Computed values

- Fe₂CoAl₄ [I4/mmm, no. 139]: r2SCAN spin-spiral stabilization energy relative to the most stable collinear configuration 0.0 meV per magnetic atom, proportion of the spin-twist energy penalty cancelled by competing interactions 45 %, canting angle from collinear alignment of the spin spiral's closest spins that rotate relative to each other 0.00 °, spin-spiral rotation angle per unit length 0 ° per nm